Calculated properties

Q: What does r2SCAN give for a (10-1)-oriented surface of K2CoO2 (space group P21/c, No. 14) (remark: on (10−1), C next to Co, H to O)?
A: The r2SCAN dissociative adsorption energy of CH4 (adjacent fragments) is 0.56 eV.